First-principles data

formula	symmetry	theory	remark	bulk over shear modulus	longitudinal sound speed [km/s]	transverse sound speed [km/s]	mean sound speed [km/s]	Debye temperature [K]	minimum lattice thermal conductivity [W/(m K)]
Zr4CoGa3	Pmm2, orthorhombic	DFT (r2SCAN)	metallic, and in good metals electrons carry most of the heat	1.98	5.37	2.95	3.29	370	0.89
Li3GaGeO5	Pna21	DFT (r2SCAN)	-	1.78	6.22	3.52	3.92	531	1.5
La2ScPd4Si3	P-4m2, tetragonal	DFT (r2SCAN)	metallic, and in good metals electrons carry most of the heat	3.47	4.71	2.15	2.42	269	0.70
C14H6BiClN2O4	P-1, triclinic	r2SCAN+rVV10	-	2.48	3.07	1.58	1.76	236	0.70
BaCu4As3	P4/mmm, tetragonal	DFT (r2SCAN)	metallic, and in good metals electrons carry most of the heat	2.73	4.01	1.99	2.23	250	0.63
TiGeO4	I-4m2, tetragonal	DFT (r2SCAN)	-	2.67	8.11	4.05	4.55	609	1.8
CsCrI3	Pbcn	r2SCAN+U+rVV10	-	2.67	2.16	1.08	1.21	106	0.21
Hf2Ni2Si3	Cmcm, orthorhombic	DFT (r2SCAN)	metallic, and in good metals electrons carry most of the heat	1.77	5.84	3.32	3.69	452	1.2